PBE+U gives Ba5V4NiO15 in Cmmm a unit-cell volume (Z = 2) of 644.0 Å³. PET-MAD-S 1.6 (machine-learned potential) predicts that BaPtGe3 in I4mm has a unit-cell volume (Z = 2) of 216.2 Å³. r²SCAN predicts that PNbO4 in Cmmm has a unit-cell volume (12 atoms) of 113.6 Å³ and a volume per atom of 9.467 Å³. r²SCAN predicts that VPt2Al4 in R-3m (remark: not the ground state) has a unit-cell volume (hexagonal axes, Z = 3) of 324.6 Å³. PET-OMAD-S (machine-learned potential) predicts that SnHg2Zn2S5 in C222_1 has a unit-cell volume of 955.0 Å³, a number of formula units Z of 4 and a volume per atom of 23.88 Å³. GFN1-xTB (tight binding) predicts that WMo3S6Se2 in Imm2 (remark: doubtful: it relaxed to a cell whose proportions differ from the given one's by over 8%) has a unit-cell volume of 432.6 Å³ and a number of atoms in the cell of 24. r2SCAN+U+rVV10 predicts that C4H8N2NiO6 in P2_1/c has a unit-cell volume of 423.8 Å³ and a number of formula units Z of 2. GGA-PBE gives MgCu2O3 in Pmmn a unit-cell volume (12 atoms) of 125.4 Å³. r²SCAN predicts that Mn2Fe8C in Cmmm has a unit-cell volume (22 atoms) of 253.4 Å³. r²SCAN predicts that Zn3Sn in P-1 has a unit-cell volume (8 atoms) of 154.3 Å³ and a volume per atom of 19.29 Å³. PET-OMat-S (machine-learned potential) predicts that RuWO5 in Pmma has a unit-cell volume of 165.5 Å³ and a number of atoms in the cell of 14. HSE gives ZrCuSiAs-type LaZnAsO a unit-cell volume (8 atoms) of 153.0 Å³. PET-MAD-S 1.6 (machine-learned potential) gives MgScV2N in P4/mmm a unit-cell volume of 71.50 Å³ and a number of atoms in the cell of 5. r²SCAN gives NiCo2Se2 in I4/mmm a unit-cell volume of 202.4 Å³ and a number of atoms in the cell of 10. r2SCAN+rVV10 predicts that CaYBiSe4 in P2/m has a unit-cell volume (Z = 1) of 198.5 Å³ and a volume per atom of 28.35 Å³. r²SCAN gives LaZr3N5 in Cmcm a unit-cell volume of 486.4 Å³ and a number of formula units Z of 4. r²SCAN predicts that Pd6BBi2 in Fm-3m has a unit-cell volume (Z = 4) of 597.9 Å³. r2SCAN+rVV10 predicts that CoPd2PtSe6 in R-3 has a unit-cell volume (hexagonal axes, 30 atoms) of 572.0 Å³ and a volume per atom of 19.07 Å³. r²SCAN predicts that Au2Ga2SSe3 in C2 (remark: doubtful: this method may have relaxed the cell to another structure than the given one) has a unit-cell volume of 383.8 Å³ and a number of atoms in the cell of 16. GGA-PBE gives W3CoGe2Si6 in C2/m a unit-cell volume (Z = 2) of 329.8 Å³. r²SCAN gives Ba2AuZn in P4/mmm a unit-cell volume of 131.2 Å³, a number of atoms in the cell of 4 and a volume per atom of 32.80 Å³. SOGGA11 gives Rb2AuCuTe2 in C2/m a unit-cell volume of 585.8 Å³, a number of formula units Z of 2 and a volume per atom of 48.82 Å³. r²SCAN gives KPaO3 in Pm-3m a unit-cell volume of 82.65 Å³ and a number of atoms in the cell of 5. r²SCAN predicts that Li4MgO3 in R-3m has a unit-cell volume (hexagonal axes, Z = 3) of 197.3 Å³.